Simulation summary

WC run on Ba2SeH2 (I4/mmm), (100) in-plane biaxial strain of +0.5% finished: strain energy per atom = 0.237 meV per atom, average in-plane stress (σxx + σyy)/2 (tensile > 0) = 0.422 GPa
r2SCAN+rVV10 run on PdHg(110) [P4/mmm]/Te2O5(001) [P2_1] (remark: this method failed a lab check: work of separation) finished: work of separation per unit area = 0.51 J/m^2